Calculated properties

In2 Mg1 P2 Pt7 (space group I4/mmm, No. 139) by r²SCAN -> calculated SOC-corrected band gap 0.00 eV
LaPd2SnP (space group P4/nmm) by r²SCAN -> electric field gradient (EFG) V_zz at lanthanum nuclei 5.05 ×10²¹ V/m², (V_xx − V_yy)/V_zz at the La site 0.00, La quadrupolar coupling constant C_Q (absolute value) 25.2 MHz, highest NQR transition frequency for La 5.39 MHz, electric field gradient (EFG) V_zz at tin nuclei -14.3 ×10²¹ V/m², (V_xx − V_yy)/V_zz at the Sn site 0.00
Y2WO6 (space group P212121) by HSE -> net magnetic moment μ 0.00 μB/atom
CuInCr4Te8 (space group F-43m) by r2SCAN+rVV10 -> cell volume per atom 26.7 Å3/atom
Cs1 F6 Pb1 Pd1 (space group Imma, No. 74) by r²SCAN -> unsigned on-site spin magnetic moment (Pd, w/ SOC) 0.54 Bohr magnetons
CrCmOS₂ (space group C2/m, No. 12) by r²SCAN -> separation of the two highest valence bands in the VBM spin channel 0.65 eV
Al7 Mn5 Y1 (space group Cm, No. 8) by r²SCAN -> number of 4d electrons per yttrium atom in filled states 2.3, E_F-referenced center of mass of the occupied Y 4d partial DOS -2.34 eV, number of 3d electrons per manganese atom in filled states 5.8, E_F-referenced center of mass of the occupied Mn 3d partial DOS -2.50 eV, number of 3p electrons per aluminum atom in filled states 2.4, E_F-referenced center of mass of the occupied Al 3p partial DOS -3.48 eV
Hf2 S3 Se1 (space group Pm, No. 6), free-standing 2D crystal, 2 layers thick by rVV10 -> cleavage energy 0.39 J m-2
Ge1 Pd1 S2 Se1 (space group C2/m, No. 12), sulfur-site vacancy (V_S), on the 4i (0.13, 0, 0.96) site by r2SCAN+rVV10 with HSE06 band edges -> zero-phonon line for hole capture in charge state -1 1.29 eV, reorganization energy for hole capture by the q = -1 defect 0.24 eV, mean phonon energy of the q → q + 1 hole-capture transition with q = -1 27 meV, lower limit of the Huang-Rhys parameter for hole capture at q = -1 8.9, classical energy barrier for hole capture by multiphonon emission at charge -1 1.19 eV, luminescence peak if a centre of charge -1 captures a hole radiatively 1.06 eV
C₄H₄N₂NiO₁₀V₄ (space group Cmcm, No. 63) by HSE -> calculated electronic band gap 1.63 eV
tetragonal GeO₂ (100) on a monoclinic Al₂O₃ (100) substrate by r2SCAN+rVV10 with HSE06 band edges -> barrier height for holes going from GeO₂ to Al₂O₃ -0.854 eV, barrier height for electrons going from Al₂O₃ to GeO₂ -3.74 eV
Zn2TiGeN4 (space group I-4) by DD-RSH-CAM with spin-orbit coupling -> calculated excess of the smallest direct bandgap over the fundamental bandgap at the DD-RSH-CAM level 0.47 eV
Ag2 Sb1 Sn1 (space group C2/m, No. 12) by r²SCAN -> number of 5s electrons per antimony atom in filled states 1.8, E_F-referenced center of mass of the occupied Sb 5s partial DOS -9.24 eV, number of 5p electrons per antimony atom in filled states 3.5, E_F-referenced center of mass of the occupied Sb 5p partial DOS -3.09 eV
AuCu3-type YTl₃ (space group Pm-3m, No. 221) by the Boltzmann equation for a metal (on r2SCAN's electron-phonon coupling, with PBEsol's spin-orbit correction) -> electron λ_mfp (300 K, r2SCAN, any SOC correction applied) 5.2 nm, ρ_ph(300 K) from r2SCAN with any SOC correction 28.22 μΩ cm, r2SCAN resistivity of a square wire of width 8 nm at 300 K, including any spin-orbit correction 45.2 μΩ cm, Drude relaxation time at 300 K 5.47 fs, ratio of worst-direction to best-direction resistivity in r2SCAN, after any SOC correction 1.00, electrical resistivity due to phonon scattering at 300 K in the direction of highest conductivity (r²SCAN plus any spin-orbit coupling correction) 28.22 μΩ cm
Al3 Nb1 Zr4 (space group I4/mcm, No. 140) by r²SCAN -> average net Bader charge per Zr atom 0.93 e, average net Bader charge per Nb atom -0.16 e, average net Bader charge per Al atom -1.19 e
Co2 Fe2 Ga2 Ni1 Pt1 (space group P-4m2, No. 115) by GGA-PBEsol -> formation energy -0.26 eV/atom
C₅H₆FN₃O₃ (space group P2₁/m, No. 11) by HSE -> calculated minimum direct band gap 4.56 eV, calculated SOC-corrected band gap 4.42 eV
CoSi (space group R-3m) by WC -> cell volume per atom 10.6 Å3/atom
Sr2La2O5 (space group Cmce) by r²SCAN -> specific heat at constant volume at 298 K 0.371 kJ/(kg K)
Al1 Ca1 Ga1 S2 Se2 (space group P2₁, No. 4) by HSE -> calculated electronic band gap 2.35 eV
Ge1 O8 Zr3 (space group I-42m, No. 121) by r²SCAN -> frequency of the strongest Raman-active phonon 332 cm^-1, percentage of the total Raman spectral area in the strongest line 22, Raman scattering efficiency of the most intense mode 130 ×10⁻⁹ per cm per sr, combined scattering efficiency of all Raman-active modes 600 ×10⁻⁹ per cm per sr, average electronic dielectric constant 4.78
As5 Ga1 In7 Sb3 (space group Pm, No. 6), neutral indium-site vacancy (V_In) (site 7 of 7), 32-atom supercell by r²SCAN -> calculated gap between the highest occupied and lowest unoccupied levels 0.000 eV
non-crystalline GeSe (atomic ratio Ge:Se = 23:77) by r2SCAN with HSE06's shift (remark: a learned potential made the glass; this method failed a lab check: Tauc gap, between like materials) -> calculated Tauc-plot optical bandgap 1.75 eV
Co8 Mo1 (space group I4/mmm, No. 139) by r²SCAN -> Co–Co nearest-neighbor distance 2.44 Å, NN Mo–Co separation 2.55 Å